Simulation summary

1. Na4Mg4CoBi3 (No. 12): DFT-r2SCAN cell volume 1334 Å³, number of formula units Z 4
2. Ta5Rh (No. 12): DFT-r2SCAN cell volume 206.4 Å³, number of atoms in the cell 12